Calculated properties

PET-OMAD-S (machine-learned potential) gives Ta$_{3}$WMo$_{2}$ (space group Cmmm) a unit cell volume of 197.0 Å³, a number of atoms in the cell of 12 and a volume per atom of 16.41 Å³.

MACE-MPA-0 (machine-learned potential) gives Z-phase TaCrN (space group P4/nmm) a volume of the unit cell (Z = 2) of 66.94 Å³.